olivine MnMgSiO4, at 600 K by r2SCAN+U → median group velocity of heat-carrying phonons along the direction of highest thermal conductivity 2.9 km s⁻¹, median lifetime of heat-carrying phonons along the direction of highest thermal conductivity 2.3 ps